First-principles data

r2SCAN+D4 run on ZrTe₂ (zirconium ditelluride) (P6₃mc) finished: computed Eg = 0.00 eV
r²SCAN run on Ca₂PdH₄ (I4/mmm) finished: E_form = -0.64 eV/atom